Compound & Space group & Case & Method & Result \\
\hline
Y$_{2}$La$_{2}$Si$_{2}$O & I4/mmm & - & r2SCAN & average atomic basin volume of lanthanum from Bader analysis 26.9 Å^3; average atomic basin volume of yttrium from Bader analysis 15.2 Å^3; average atomic basin volume of silicon from Bader analysis 36.4 Å^3; average atomic basin volume of oxygen from Bader analysis 12.9 Å^3 \\
Al$_{2}$Ca$_{2}$SiO$_{7}$(001) surface & P2$_{1}$ & O termination above CaSiO & r2SCAN & vertical relaxation of surface oxygen (negative towards the centre of the slab) -0.28 Å \\